Ta<sub>6</sub>W<sub>3</sub>Re (P2<sub>1</sub>/m)
functional: r²SCAN, intrinsic part, bands filled at 300 K
r2SCAN SHC: -394 ħ/e S/cm